Computed values

cubic AlAg2Y in Fm-3m was studied in DFT (r2SCAN), where its cell volume V (16 atoms) equals 314.4 Å³.
Within DFT (r2SCAN), tetragonal Cu2PdSi in P4/mmm is found to have a conventional cell volume (Z = 1) of 50.23 Å³.
orthorhombic Ir5W3 in Amm2 was studied in DFT (PBEsol), where its unit cell volume (Z = 2) equals 232.0 Å³.
SnSi2 in I-4m2 was studied in PET-MAD-S 1.6 (machine-learned potential), where its cell volume V (Z = 4) equals 296.5 Å³.